Q: What does PET-OMat-S (machine-learned potential) give for chalcopyrite CdSiP2 ([110] axis strained uniaxially by -1.6%)?
A: The volume is 21.5 Å³/atom.

Task: estimate the MS-B86bl result for LaScSe2 (P4/mmm, No. 123).
Answer: density of states within about 0.2 eV of the Fermi level 0.708 states/eV per atom and mean Fermi velocity 5.399 10⁵ m/s